Calculated properties

r²SCAN with spin–orbit coupling gives holes in Y3LaS6 in #11 a S (900 K, doping 1e+18 cm⁻³) of 601 μV/K, a S (900 K, doping 1e+19 cm⁻³) of 404 μV/K, a S (900 K, doping 1e+20 cm⁻³) of 210 μV/K and a S (900 K, doping 1e+21 cm⁻³) of 54 μV/K. r²SCAN+rVV10 gives AuSb4 in #14 a cell volume per atom of 28 Å3/atom. r2SCAN meta-GGA predicts that Ta6Nb5Ir in Immm has an incompressibility of 206 GPa. r2SCAN meta-GGA predicts that MoSrBa2O6 in #12 has a 11 component of the elastic stiffness tensor in Voigt notation of 192 GPa, a 12 component of the elastic stiffness tensor in Voigt notation of 62.0 GPa, a 13 component of the elastic stiffness tensor in Voigt notation of 84.9 GPa, a 22 component of the elastic stiffness tensor in Voigt notation of 175 GPa, a 23 component of the elastic stiffness tensor in Voigt notation of 93.3 GPa and a 33 component of the elastic stiffness tensor in Voigt notation of 168 GPa.